Computed values

[r2SCAN + spin-orbit coupling] Zr2V3Mn in R-3m, no. 166: anisotropy constant K = -0.54 MJ/m³, magnetocrystalline energy = -0.085 meV per magnetic atom, spin part of the magnetisation = 0.20 T
[r2SCAN + spin-orbit coupling] hexagonal BaVS3: anisotropy constant K = 0.24 MJ/m³, magnetocrystalline energy = 0.16 meV per magnetic atom, spin part of the magnetisation = 0.10 T
[r2SCAN + spin-orbit coupling] MnSnRuO6 in P4_2nm, no. 102: anisotropy constant K = 3.24 MJ/m³, spin part of the magnetisation = 0.12 T
[r2SCAN + spin-orbit coupling] TaVSi in P-62m, no. 189: anisotropy constant K = -4.01 MJ/m³, magnetocrystalline energy = -1.1 meV per magnetic atom, spin part of the magnetisation = 0.33 T
[r2SCAN + spin-orbit coupling] MnRh2Ir in I4/mmm: anisotropy constant K = -4.30 MJ/m³, magnetocrystalline energy = -1.5 meV per magnetic atom
[r2SCAN + spin-orbit coupling] MnRhSn4 in I422, no. 97: anisotropy constant K = -0.65 MJ/m³, magnetocrystalline energy = -0.49 meV per magnetic atom
[r2SCAN + spin-orbit coupling] Cr2RuC in R3m, no. 160: anisotropy constant K = 0.076 MJ/m³, magnetocrystalline energy = 0.010 meV per magnetic atom
[r2SCAN + spin-orbit coupling] Hf2CoIr in P4/mmm, no. 123: anisotropy constant K = 2.78 MJ/m³, magnetocrystalline energy = 1.2 meV per magnetic atom, anisotropy field = 25 T, magnetic hardness parameter = 6.68, upper bound on (BH)_max = 16 kJ/m³, spin part of the magnetisation = 0.28 T